First-principles data

K3MgBr5 in I4/mcm, No. 140
functional: r2SCAN+rVV10
formation energy relative to the convex hull: 33 meV/atom
cohesive energy per atom: 3.20 eV per atom
density: 3.15 g/cm3

C14H14B2N2NiO8S4 in P-1, No. 2
functional: r2SCAN+rVV10
formation energy relative to the convex hull: 224 meV/atom
cohesive energy per atom: 5.03 eV per atom
density: 1.90 g/cm3